NbCoNi2Si5 (Imm2) by DFT (PBEsol) => unit cell volume (Z = 2) 245.0 Å³
BiO2 (No. 15) by HSE06 hybrid DFT => unit-cell volume 357.8 Å³, number of atoms in the cell 24
Sb2S3 (No. 11) by HSE06 hybrid DFT => conventional cell volume 264.4 Å³, number of formula units Z 2, volume per atom 26.44 Å³
RbMn4Se8 (No. 166) by r2SCAN meta-GGA => unit cell volume (hexagonal axes, 39 atoms) 1153 Å³
In2SnO2 (Pbcm) by r2SCAN+rVV10 => volume of the conventional unit cell (80 atoms) 1721 Å³, volume per atom 21.51 Å³
ZrCd3 (No. 221) by DFT (PBE) => cell volume V (Z = 1) 86.78 Å³
Co3Ir (P63/mmc) by CHGNet 0.3.0 (machine-learned potential) => unit cell volume (8 atoms) 92.88 Å³
MoRh (P4/mmm) by r2SCAN meta-GGA => conventional cell volume 28.97 Å³, number of atoms in the cell 2
Sc2AlN3 (P-3m1) by DFT (PBE) => cell volume V (Z = 1) 63.08 Å³
Mg2Mn(PO4)2 (No. 14) by r2SCAN+U => volume of the conventional unit cell (Z = 2) 329.7 Å³, volume per atom 12.68 Å³
PdAu3Sb6 (No. 156) by DFT (PBEsol) => unit cell volume (Z = 1) 239.0 Å³
CrO(PO4) (No. 9) by r2SCAN+U => cell volume 373.2 Å³, number of atoms in the cell 28, volume per atom 13.33 Å³
AgB (R-3m) by HSE06 hybrid DFT => conventional cell volume (hexagonal axes) 148.3 Å³, number of formula units Z 6
Cu6HgTi2Se8 (No. 115) by HSE06 hybrid DFT => unit cell volume (Z = 1) 386.6 Å³
T′-La2CuO4 (No. 139) by MACE-MPA-0 (machine-learned potential) => unit cell volume (14 atoms) 205.4 Å³, volume per atom 14.67 Å³
Ta3IrRh2 (No. 123) by r2SCAN meta-GGA => unit cell volume 94.15 Å³, number of formula units Z 1, volume per atom 15.69 Å³